Simulation summary

| formula | space group | functional | result |
|---|---|---|---|
| high quartz (SiO2) | - | GGA-PBE | volume of the unit cell 126.1 Å³; number of formula units Z 3 |
| orthorhombic Cd2MgSe3 | Cmc21 | GGA-PBEsol | conventional cell volume 658.7 Å³; number of formula units Z 4 |
| trigonal ordered Ge0.25Si0.75C | P3m1 | r²SCAN | unit cell volume 85.73 Å³; number of atoms in the cell 8 |
| monoclinic Ag6AuSc5Se12O48 | C2/m | HSEsol | unit cell volume (144 atoms) 2160 Å³ |
| tetragonal ordered InP0.5As0.5 | P-4m2 | PET-OMat-S (machine-learned potential) | conventional cell volume (4 atoms) 112.1 Å³; volume per atom 28.02 Å³ |
| orthorhombic RuTiMgS4 | Imma | r²SCAN | volume of the conventional unit cell (28 atoms) 524.2 Å³ |
| monoclinic CrCs2O4 | P21/m | r²SCAN | unit-cell volume (14 atoms) 340.3 Å³ |
| YGaF6 | Fm-3m | HSE06 | unit cell volume (Z = 4) 536.5 Å³; volume per atom 16.77 Å³ |
| monoclinic Mo2V2C3 | C2/m | PET-MAD-S 1.6 (machine-learned potential) | unit cell volume (14 atoms) 149.0 Å³ |
| SrPt3Cu2 | P6/mmm | LDA | unit cell volume (6 atoms) 99.82 Å³; volume per atom 16.64 Å³ |
| Ga3AlAs4 | P3m1 | rev-vdW-DF2 | volume of the unit cell 190.0 Å³; number of formula units Z 1 |
| tetragonal Mn3VNb2 | P4/mmm | MACE-MPA-0 (machine-learned potential) | cell volume V (Z = 1) 82.02 Å³; volume per atom 13.67 Å³ |